LaThN2 [R-3m] by r²SCAN -> interband ε2 (0.5 eV) 5.8, interband ε2 (0.75 eV) 6.7, interband ε2 (1 eV) 4.7, interband ε2 (1.25 eV) 2.4, interband ε2 (1.5 eV) 1.3, interband ε2 (2 eV) 0.45
ZrPt5P [P4/mmm] by r²SCAN -> interband ε2 (3 eV) 20, interband ε2 (5 eV) 13